DFT results

compound  symmetry  method  result
NaInO2  I41/amd  r²SCAN  cell volume 193.3 Å³; number of formula units Z 4; volume per atom 12.08 Å³
Al3InO6  R3, rhombohedral  MACE-MPA-0 (machine-learned potential)  cell volume (hexagonal axes, 30 atoms) 291.0 Å³
GaMoHfC  P-3m1, trigonal  AM05  cell volume 114.6 Å³; number of atoms in the cell 8; volume per atom 14.33 Å³
tin disulfide  I-42d, tetragonal  PET-MAD-S 1.6+D3(BJ) (machine-learned potential)  cell volume 322.2 Å³; number of formula units Z 4
KTaO3  Pm-3m  PBE  cell volume 65.06 Å³; number of formula units Z 1; volume per atom 13.01 Å³
Ni2Ge  P63/mmc  LDA  cell volume (Z = 2) 66.19 Å³; volume per atom 11.03 Å³
RbCo2F6  P42/mmc  r²SCAN+U  cell volume 253.6 Å³; number of atoms in the cell 18
K2ClBr  R-3m, rhombohedral  PBE  cell volume (hexagonal axes) 421.0 Å³; number of atoms in the cell 12